First-principles data

Calculations on Ca8NiAu2 in C2/m with r²SCAN yield a visible light transmission (VLT) through a 10 nm film of 49 %, a hyperbolic bandwidth of 0.00 eV and a mean ε2 over 800–2500 nm (interband only, no Drude term) of 31.